Computed values

With PBEsol+DMFT, we obtain for a (110)-oriented Al2 Rh1 Ta1 surface (space group P4/mmm, tetragonal) (slab thickness = 4.1 Å) an electronic heat capacity coefficient γ of 3.368 mJ/(mol K²).